| formula | symmetry | theory | result |
|---|---|---|---|
| MgKCsBr2Cl2 | Pmc21 | DFT-r2SCAN | total magnetic moment per formula unit 0.00 μ_B |
| CoSbS | P213 | r2SCAN+rVV10 | magnetic moment 0.00 μB/formula unit |